Calculated properties

Crystal	Space group	System	Theory	Conductivity mass with 10²⁰ electrons per cm³ at 600 K [mₑ]	Peak power factor with electrons at 600 K for 10 fs [μW/(cm K²)]	Peak power factor with electrons at 600 K for 10 fs along the best axis [μW/(cm K²)]	Conductivity mass with 10²⁰ holes per cm³ at 600 K [mₑ]	Peak power factor with holes at 600 K for 10 fs [μW/(cm K²)]	Peak power factor with holes at 600 K for 10 fs along the best axis [μW/(cm K²)]
K3Cu3As2	R-3m	temperature: 600, doping: 20	r2SCAN with spin-orbit coupling	0.47	42.7	53.5	1.84	32.4	39.5